Cd4Te3Se in P-43m, (100) surface, ending in half a plane of Cd over 2 Te, from the bulk band edges
functional: HSE06
surface electron affinity: 4.13 eV

C20H12N2O2 in P-1
functional: r²SCAN+rVV10
nearest neighbours (H–N): 1.02 Å
nearest neighbours (C–H): 1.08 Å
nearest neighbours (C–O): 1.25 Å
nearest neighbours (C–N): 1.36 Å
nearest neighbours (C–C): 1.37 Å